First-principles data

monoclinic K2InSi4O10(OH) (P21/m) by DFT (r2SCAN) => electron density of states mass 0.50 m_e, effective density of conduction states at 300 K 8.9e+18 per cm³, distance to the next conduction band 0.96 eV, hole mass 8.2 m_e, hole density of states mass 6.0 m_e, effective density of valence states at 300 K 3.6e+20 per cm³
Mg2B2O5 (P1) by DFT (r2SCAN) => electron density of states mass 0.49 m_e, effective density of conduction states at 300 K 8.6e+18 per cm³, distance to the next conduction band 1.83 eV, hole mass 3.2 m_e, hole density of states mass 4.7 m_e, effective density of valence states at 300 K 2.5e+20 per cm³
monoclinic K4P2O6·4H2O (Cc) by DFT (r2SCAN) => electron density of states mass 0.74 m_e, effective density of conduction states at 300 K 1.6e+19 per cm³, distance to the next conduction band 0.79 eV, hole mass 8.7 m_e, hole density of states mass 13 m_e, effective density of valence states at 300 K 1.2e+21 per cm³
orthorhombic MgInCl3 (Pnma) by r2SCAN+rVV10 => electron density of states mass 1.5 m_e, effective density of conduction states at 300 K 4.7e+19 per cm³, distance to the next conduction band 0.00 eV, hole mass 1.3 m_e, hole density of states mass 3.3 m_e, effective density of valence states at 300 K 1.5e+20 per cm³
monoclinic Ho2CuB4O10 (P21/c) by DFT (r2SCAN) => electron density of states mass 10 m_e, effective density of conduction states at 300 K 8.4e+20 per cm³, distance to the next conduction band of its spin 0.00 eV, distance to the conduction bottom of the other spin 3.59 eV, hole mass 35 m_e, hole density of states mass 13 m_e
Cs2NpCl4F2 (C2/m) by r2SCAN+rVV10 => electron density of states mass 13 m_e, effective density of conduction states at 300 K 1.2e+21 per cm³, distance to the next conduction band of its spin 0.00 eV, distance to the conduction bottom of the other spin 0.34 eV, hole density of states mass 22 m_e, effective density of valence states at 300 K 2.6e+21 per cm³
RbKYb2P2 (P4mm) by r2SCAN+rVV10 => electron density of states mass 0.72 m_e, effective density of conduction states at 300 K 1.5e+19 per cm³, distance to the next conduction band 0.19 eV, distance to the next valence band 0.00 eV
MoTeS (P63mc) by r2SCAN+rVV10 => electron density of states mass 2.0 m_e, effective density of conduction states at 300 K 7.3e+19 per cm³, distance to the next conduction band 0.39 eV, hole mass 0.98 m_e, hole density of states mass 1.0 m_e, effective density of valence states at 300 K 2.6e+19 per cm³
triclinic C11H9F3RuS (P-1) by r2SCAN+rVV10 => electron density of states mass 13 m_e, effective density of conduction states at 300 K 1.1e+21 per cm³, distance to the next conduction band 0.00 eV, hole mass 9.2 m_e, hole density of states mass 8.5 m_e, effective density of valence states at 300 K 6.2e+20 per cm³
orthorhombic Ti3Sn2O10 (Cmm2) by DFT (r2SCAN) => electron density of states mass 1.2 m_e, effective density of conduction states at 300 K 3.3e+19 per cm³, distance to the next conduction band 0.19 eV, hole mass 2.0 m_e, hole density of states mass 1.8 m_e, effective density of valence states at 300 K 6.3e+19 per cm³
rhombohedral Cu2TcBr6 (R-3) by r2SCAN+rVV10 => electron density of states mass 3.1 m_e, effective density of conduction states at 300 K 1.4e+20 per cm³, distance to the next conduction band of its spin 0.06 eV, hole mass 2.8 m_e, hole density of states mass 6.4 m_e, effective density of valence states at 300 K 4.1e+20 per cm³
monoclinic C11H8N4 (P21/m) by r2SCAN+rVV10 => electron density of states mass 1.5 m_e, effective density of conduction states at 300 K 4.5e+19 per cm³, distance to the next conduction band 0.27 eV, hole mass 3.9 m_e, hole density of states mass 5.1 m_e, effective density of valence states at 300 K 2.9e+20 per cm³
C6N2Se2S2Cl2 (P21/c) by r2SCAN+rVV10 => electron density of states mass 3.9 m_e, effective density of conduction states at 300 K 1.9e+20 per cm³, distance to the next conduction band 0.00 eV, hole mass 0.92 m_e, hole density of states mass 5.2 m_e, effective density of valence states at 300 K 2.9e+20 per cm³
monoclinic RbLiSO3·2H2O (Cm) by DFT (r2SCAN) => electron density of states mass 2.9 m_e, effective density of conduction states at 300 K 1.2e+20 per cm³, distance to the next conduction band 0.72 eV, hole mass 5.1 m_e, hole density of states mass 8.8 m_e, effective density of valence states at 300 K 6.5e+20 per cm³
orthorhombic CsCuZrS3 (Cmcm) by DFT (r2SCAN) => electron density of states mass 3.0 m_e, effective density of conduction states at 300 K 1.3e+20 per cm³, distance to the next conduction band 0.00 eV, hole mass 0.70 m_e, hole density of states mass 1.4 m_e, effective density of valence states at 300 K 4.1e+19 per cm³
hexagonal Rb3Bi by r2SCAN+rVV10 => electron density of states mass 0.11 m_e, effective density of conduction states at 300 K 8.6e+17 per cm³, distance to the next conduction band 2.01 eV, hole mass 2.5 m_e, hole density of states mass 6.8 m_e, effective density of valence states at 300 K 4.5e+20 per cm³